DFT results

r²SCAN+rVV10 gives the NiSi₂(111) (Fm3̄m)/Nd₂O₃(0001) (P3̄m1) interface a minimum interfacial distance of 1.78 Å and an interface dipole of 2.90 eV.
r²SCAN with HSE06 band edges gives an O vacancy (V_{O}) in HgCdO₂ (space group #12) (remark: further charges may be stable; The perfect crystal gains by a distortion that a defect or a carrier set off in another calculation, so it is probably unstable at 0 K, and these numbers are for the undistorted form) a zero-phonon line for electron capture in charge state +1 of 1.22 eV, a Franck-Condon shift dFC for capture of an electron by a center of charge +1 of 0.29 eV, an average phonon energy for electron capture in charge state +1 of 32 meV, a lower bound to the Huang-Rhys S factor for electron capture at a centre in charge state +1 of 9.0, a configuration-coordinate crossing-point barrier for electron capture by the +1 charge state of 0.76 eV and a photoluminescence peak energy for radiative recombination of a conduction-band electron with the defect in charge state +1 of 0.93 eV.
r2SCAN meta-GGA gives Na₃SrNb₄O₁₂ (space group #204) a density ρ of 4.95 g/cm³.
PET-OMAD-S (machine-learned potential) gives LaCuBN (space group #129) (remark: without LO-TO splitting) a highest optical phonon frequency at Γ of 1148 1/cm.
r2SCAN meta-GGA predicts that LaRu₂IrB₂ (space group #65) has a Fermi-level DOS projected onto La 5d orbitals (per eV per La atom) of 0.30, a Fermi-level DOS projected onto La 4f orbitals (per eV per La atom) of 0.096, a Fermi-level DOS projected onto Ir 5d orbitals (per eV per Ir atom) of 0.37, a Fermi-level DOS projected onto Ru 4d orbitals (per eV per Ru atom) of 0.92 and a Fermi-level DOS projected onto B 2p orbitals (per eV per B atom) of 0.16.
r2SCAN meta-GGA predicts that ZnPt₂O₆ (space group #162) has a theoretical electronic band gap Eg with SOC included of 0.00 eV.
PET-OMat-S (machine-learned potential) gives WTiC₂ (space group #38) a GH of 146.1 GPa, an E_Hill of 372.5 GPa, a νH of 0.275, a polycrystalline longitudinal elastic wave velocity vl of 6.843 km s⁻¹, a vt (polycrystal) of 3.811 km s⁻¹ and a Debye characteristic temperature from elastic data of 576.0 K.
r²SCAN+rVV10 gives Y3Bi2S (space group P-3m1) a centroid of the occupied S 3p PDOS (EF = 0) of -5.24 eV.
r2SCAN meta-GGA predicts that Ag₅In₃ (space group #65) has an ε2 at 3 eV excluding the intraband (Drude) term of 6.0 and an ε2 at 5 eV excluding the intraband (Drude) term of 3.0.
r2SCAN meta-GGA gives alpha-KHF₂ (space group #140) an average on-site IFC (K) of 46 N/m, an average on-site IFC (H) of 101 N/m and an average on-site IFC (F) of 123 N/m.
HSE06 hybrid DFT predicts that Sb₂AsTe₂ (space group #12) has a theoretical bandgap of 0.0 eV.
r2SCAN meta-GGA predicts that ZnAu₂O₄ (space group #88) has an effective mass of electrons in the (001) plane of 2.1 m_0 and a conduction-band effective mass along c of 1.4 m_0.
r²SCAN with HSE06 band edges gives O vacancy in CaSc2TiO6 (space group R3) (site 9b at 0.08 0.71 0.28, in the growth that favours it most) (remark: further charges may be stable) a formation energy at the VBM for charge state +2 of -6.31 eV, a formation energy at the VBM for charge state +1 of -2.82 eV and a formation energy at the VBM for charge state 0 of 1.28 eV.
r2SCAN meta-GGA gives the (102) facet of tetragonal Ba₂YCu₃O₆ (space group #123) (top layer O (out of CuO₂), then Y, from the bulk band edges) a conduction band minimum below the vacuum level of 4.2 eV.
r²SCAN+rVV10 predicts that P63/mmc Hf(10-10) on P42/mnm CoGa3(100) has a work of interfacial separation of 3.60 J/m^2, a minimum interfacial distance of 2.42 Å and a contact potential difference Φ(film) − Φ(substrate) of -0.512 eV.
r²SCAN+rVV10 predicts that C20H10Cl2N2 (space group C2/c) has a modulus of the chlorine nuclear quadrupole coupling e²Qq/h of 71.6 MHz and a highest Cl NQR frequency of 35.9 MHz.